DFT results

With DFT (r2SCAN), we obtain for Cu3 Ir1 Y3 (C2/m) a nearest neighbours (Cu–Cu) of 2.52 Å, a nearest neighbours (Ir–Cu) of 2.53 Å, a nearest neighbours (Y–Cu) of 2.87 Å and a nearest neighbours (Y–Ir) of 2.87 Å.

Calculations on C6 F1 N2 O1 S4 (Cmc2$_1$) with r2SCAN+rVV10 yield a nearest neighbours (C–O) of 1.24 Å, a nearest neighbours (C–N) of 1.32 Å, a nearest neighbours (C–F) of 1.35 Å, a nearest neighbours (C–C) of 1.38 Å, a nearest neighbours (N–S) of 1.61 Å and a nearest neighbours (C–S) of 1.72 Å.